At the PBEsol level, ZrTi<sub>5</sub>N<sub>6</sub> (P-3m1) shows a wavenumber of the lowest-lying optical phonon at the Brillouin zone centre (negative if imaginary) of 119.3 cm⁻¹, an e-ph resistivity at room temperature (I ∥ ab) of 17.24 uOhm cm, an e-ph resistivity at room temperature (I ∥ c) of 16.16 uOhm cm, a λ of 0.668 and a conduction-electron mean free path at room temperature of 4.418 nm.

According to r2SCAN+D3(BJ), SrHN (I4mm) has a wavenumber of the lowest-lying optical phonon at the Brillouin zone centre (negative if imaginary) of 226.4 cm⁻¹, an average high-frequency dielectric constant of 4.152, a long-wavelength index of refraction (isotropic average) of 2.038 and a n<sub>e</sub> − n<sub>o</sub> of -0.066.

According to PET-OMat-S (machine-learned potential), LaAu2ZnGa (I-4m2) (remark: doubtful: it relaxed to a cell whose proportions differ from the given one's by over 8%) has a wavenumber of the lowest-lying optical phonon at the Brillouin zone centre (negative if imaginary) of 45.66 cm⁻¹.

At the r2SCAN level, TiRh2 (Cmmm) shows a wavenumber of the lowest-lying optical phonon at the Brillouin zone centre (negative if imaginary) of 97.71 cm⁻¹.

At the HSE06 level, omega-phase zirconium shows a wavenumber of the lowest-lying optical phonon at the Brillouin zone centre (negative if imaginary) of 108.8 cm⁻¹.

According to PET-OMat-S (machine-learned potential), Ag<sub>2</sub>B (P6<sub>3</sub>/mmc) has a wavenumber of the lowest-lying optical phonon at the Brillouin zone centre (negative if imaginary) of 52.05 cm⁻¹.

According to PBEsol, ScAlPAs (R3m) (biaxial ε<sub>∥</sub> = -0.5%, (11-20) plane) has a wavenumber of the lowest-lying optical phonon at the Brillouin zone centre (negative if imaginary) of 17.59 cm⁻¹, an average high-frequency dielectric constant of 9.383 and a long-wavelength index of refraction (isotropic average) of 3.063.

According to LDA, TiZn<sub>2</sub>Si (P4/mmm) (biaxially strained by +2% in the (001) plane, cell otherwise fixed) has a wavenumber of the lowest-lying optical phonon at the Brillouin zone centre (negative if imaginary) of 150.5 cm⁻¹.

At the PBEsol level, GaAlAsSb (P3m1) (2 GPa) shows a wavenumber of the lowest-lying optical phonon at the Brillouin zone centre (negative if imaginary) of 42.49 cm⁻¹, a κ<sub>l</sub>,avg (300 K) of 24.17 W/m-K, an in-plane (⊥ c) lattice thermal conductivity at room temperature of 26.55 W/m-K, a c-axis lattice thermal conductivity at room temperature of 19.41 W/m-K and an orientation-averaged phonon thermal conductivity at room temperature for isotopically pure material of 24.62 W/m-K.

At the LDA level, Ag<sub>2</sub>Ga<sub>2</sub>SSe<sub>3</sub> (C2) shows a wavenumber of the lowest-lying optical phonon at the Brillouin zone centre (negative if imaginary) of 35.58 cm⁻¹.

According to PET-OMAD-S (machine-learned potential), ZnTaPt2 (Pmm2) has a wavenumber of the lowest-lying optical phonon at the Brillouin zone centre (negative if imaginary) of 54.91 cm⁻¹.

At the PBEsol level, Ta<sub>3</sub>W<sub>6</sub>NbNi<sub>2</sub> (Immm) shows a wavenumber of the lowest-lying optical phonon at the Brillouin zone centre (negative if imaginary) of 108.4 cm⁻¹.